Formula, Space group, Method, Result
Mg2Sn5GeO8, Pm, GGA-PBEsol, volume of the conventional unit cell 238.0 Å³; number of formula units Z 1; volume per atom 14.87 Å³
Zr6CuGa2, P-62m, MACE-MPA-0 (machine-learned potential), cell volume V 178.8 Å³; number of atoms in the cell 9
BaAuZn2, R3m, HSE, "conventional cell volume (hexagonal axes, Z = 3) 313.4 Å³"
CdMgSeTe, R3m, r2SCAN+rVV10, "unit cell volume (hexagonal axes, 12 atoms) 364.3 Å³; volume per atom 30.36 Å³"
ZrFeGa5, P4/mmm, SOGGA, cell volume (7 atoms) 108.6 Å³
inverse Heusler Fe2CoSi, F-43m, MS2, unit cell volume 171.0 Å³; number of formula units Z 4
SrLaAg2, Amm2, r²SCAN, unit-cell volume (Z = 2) 239.0 Å³
CaAuIn3, P21/m, r²SCAN, conventional cell volume 252.8 Å³; number of atoms in the cell 10; volume per atom 25.28 Å³
calciotantite (CaTa4O11), -, revPBE, volume of the unit cell (Z = 2) 427.8 Å³
spinel MgIn2O4, Fd-3m, r²SCAN, unit-cell volume (56 atoms) 714.6 Å³; volume per atom 12.76 Å³
ZrPd2Ag, P4/mmm, GGA-PBEsol, volume of the conventional unit cell 66.82 Å³; number of formula units Z 1; volume per atom 16.70 Å³
NiFe2, Fm-3m, GGA-PBEsol, cell volume (12 atoms) 157.0 Å³